Computed values

Within HSE12, MnPd5P in P4/mmm is found to have a unit cell volume (7 atoms) of 104.7 Å³.